Calculated properties

According to HSE06 + SOC, holes in CoSc7Cl12 (R-3) has a 900 K Seebeck coefficient when doped to 1e+18 carriers per cubic centimeter of 329 uV/K, a 900 K Seebeck coefficient when doped to 1e+19 carriers per cubic centimeter of 338 uV/K, a 900 K Seebeck coefficient when doped to 1e+20 carriers per cubic centimeter of 348 uV/K and a 900 K Seebeck coefficient when doped to 1e+21 carriers per cubic centimeter of 188 uV/K.
According to HSE, Pb15TiO17 (Pmm2) has a high-frequency dielectric constant ε_∞ of 5.80, a refraction index of 2.41, a birefringence of 0.112, a sub-bandgap reflectance of 0.171 and an optical polarizability of 90.4 Å³ per formula unit.
According to HSE, NbWPt2 (Pmmm) (remark: doubtful: it includes the strain energy of another functional's geometry) has a heat of formation of -0.49 eV atom⁻¹.
At the r²SCAN + SOC level, HgGa2Se2 (R-3m) shows a S_a (undoped, 900 K) of -720 uV/K and an undoped c-axis Seebeck coefficient at 900 K of 290 uV/K.
According to r²SCAN+U shifted to the HSE06 gap, BaNi2In8O15 (Cmc2_1) has an absorption threshold for vertical transitions at α = 1 μm⁻¹ of 3.55 eV, a theoretical onset–gap separation (E_onset − E_gap) of 0.77 eV, an absorption threshold for vertical transitions at α = 10 μm⁻¹ of 4.29 eV, a linear absorption coefficient (direct transitions, 589 nm) of 0.00 per μm and a theoretical maximum power conversion efficiency of a 0.5 μm thick solar cell from direct absorption of 1.6 %.
According to r²SCAN, CaAsP (C2) (remark: signs depend on the cell's orientation) has a second-harmonic generation coefficient d22 of 108 pm/V, a second-harmonic generation coefficient d16 of 42.9 pm/V, a second-harmonic generation coefficient d14 of -17.5 pm/V and a second-harmonic generation coefficient d23 of -2.89 pm/V.
At the r²SCAN+rVV10 level, LiCeIBr4 (C2/m) shows a Ce 5d PDOS per atom integrated over occupied states of 2.0, a Ce 4f PDOS per atom integrated over occupied states of 1.0, an occupied Ce 4f band center relative to the valence band maximum of -0.89 eV, an I 5p PDOS per atom integrated over occupied states of 5.1, an occupied I 5p band center relative to the valence band maximum of -1.15 eV and a Br 4p PDOS per atom integrated over occupied states of 5.4.
According to GW (G0W0 from r²SCAN), ordered SrSe0.25S0.75 (C2/m) has a theoretical electronic band gap of 4.21 eV.
According to TASK, ordered RuAsTe0.5Se0.5 (P-1) (under an applied pressure of 2 GPa) has a theoretical minimum vertical band gap of 1.241 eV.
At the r²SCAN level, BiCuPdS3 (P212121) shows a CBM effective mass of 0.65 m₀.
According to r²SCAN, Sn-119 Moessbauer spectrometry of Ti8Sn2C3N3 (P-3m1) has a Sn isomer shift relative to CaSnO3 or SnO2 of 2.00 mm/s, a Mössbauer quadrupole splitting of tin of 2.29 mm/s, a V_zz(Sn) of -27.7 ×10²¹ V/m² and a Sn-site field-gradient asymmetry parameter of 0.00.
At the r²SCAN + SOC level, Sc2MgCrC (P4/mmm) shows a MCA constant of -0.28 MJ/m³, a magnetocrystalline anisotropy (MCA) of -0.15 meV per magnetic atom and a spin magnetization of 0.29 T.
At the WC level, Be2Ge2P3Bi (C2) shows a theoretical electronic band gap of 0.20 eV.
According to r²SCAN, Tm5Tl3 (P6_3/mcm) has an average atomic basin volume of thulium from Bader analysis of 20.8 Å^3 and an average atomic basin volume of thallium from Bader analysis of 38.8 Å^3.
At the r²SCAN+rVV10 level, β′-NbRu(110) grown on orthorhombic HfTe5(021) shows a work of separation of 2.29 J/m^2, a shortest nearest-neighbor distance across the interface of 2.64 angstrom and a Φ(NbRu) − Φ(HfTe5) of -0.0677 eV.
According to GGA-PBEsol, Sc2GaF9 (P-3m1) has a cell volume per atom of 15.3 Å^3/atom.